| crystal | method | remark | hole barrier [eV] |
|---|---|---|---|
| Zn3Mo/amorphous ZrO2 interface | r²SCAN with HSE06 band edges | a learned potential made the glass; doubtful | 4.011 |
| I4mm Pb2ZrTiO6(110) [perovskite (100)] with a Pm-3m HoTl(100) overlayer | r²SCAN+rVV10 with HSE06 band edges | this method failed a lab check: a barrier's change between two metals on one substrate; 4f levels left out | 3.06 |